DFT results

| compound | space group | theory | 400–700 nm absorption cross section per volume of a sphere in water in the small-particle limit [μm²/μm³] | 700–1350 nm absorption cross section per volume of a sphere in water in the small-particle limit [μm²/μm³] |
|---|---|---|---|---|
| CaRuN3 | P2/m | r2SCAN meta-GGA | 24 | 7.4 |
| CoTaHf | Ima2 | r2SCAN meta-GGA | 13 | 3.9 |
| SnPdSc4O | Cmcm | r2SCAN meta-GGA | 18 | 6.0 |
| SnAl2Ag8 | C2/m | r2SCAN meta-GGA | 18 | 2.9 |